{"compound": "Mo4TaTi", "space_group": "Cmmm, #65", "method": "EAM (force field)", "cell volume V [Å³]": 194.1, "number of atoms in the cell": 12, "volume per atom [Å³]": 16.17}
{"compound": "ZrCaO3", "space_group": "Imma, #74", "method": "GGA-PBE", "cell volume V [Å³]": 267.3, "number of atoms in the cell": 20}
{"compound": "TiSi3C4", "space_group": "R3m", "method": "HSE", "cell volume V (hexagonal axes) [Å³]": 262.4, "number of formula units Z": 3}
{"compound": "AgCuCoF6", "space_group": "Pc", "method": "r2SCAN+U", "cell volume V [Å³]": 231.7, "number of atoms in the cell": 18, "volume per atom [Å³]": 12.87}
{"compound": "Sn3Se4", "space_group": "C2/m", "method": "HSE", "cell volume V [Å³]": 390.2, "number of formula units Z": 2}
{"compound": "Pd3Ge", "space_group": "Pm-3m, #221", "method": "GGA-PBE", "cell volume V (4 atoms) [Å³]": 60.78}
{"compound": "Os2TaZrSi2", "space_group": "Pmn21, #31", "method": "GGA-PBE", "cell volume V [Å³]": 187.6, "number of formula units Z": 2}
{"compound": "ZnPt2Si2", "space_group": "C2/m", "method": "rev-vdW-DF2", "cell volume V [Å³]": 163.7, "number of atoms in the cell": 10}
{"compound": "C2H5N3O3", "space_group": "Cc, #9", "method": "rVV10", "cell volume V (Z = 4) [Å³]": 429.7}
{"compound": "Pt6WTa", "space_group": "P-6m2, #187", "method": "r²SCAN", "cell volume V [Å³]": 123.5, "number of atoms in the cell": 8}
{"compound": "HfSi2Ge3N8", "space_group": "C2/m, #12", "method": "SevenNet-l3i5 (machine-learned potential)", "cell volume V (Z = 2) [Å³]": 285.8}
{"compound": "In3O2", "space_group": "R-3m, #166", "method": "PET-OMAD-S (machine-learned potential)", "cell volume V (hexagonal axes) [Å³]": 266.0, "number of atoms in the cell": 15}